DFT results

We ran PBEsol on tetragonal Cs4 Na4 Po1 Te3 [I4mm, No. 107] (remark: without LO-TO splitting) and found that its highest optical phonon frequency at Γ is 177 cm⁻¹.
When trigonal Au1 Ba6 P1 [P$\bar{3}$1c, No. 163] is calculated with r2SCAN, the ρ$_{calc}$ is 4.10 g/cm^3.